Computed values

According to r2SCAN meta-GGA, AgPaS3 (Pmc21) has a cell volume per atom of 21.9 Å³ per atom.

At the the RPA on a reaction (on r2SCAN's orbitals) level, wurtzite-derived Mg2N3Sb (Cmc21) shows a RPA-calculated energy liberated on incorporation of O2 of 9.31 eV per molecule.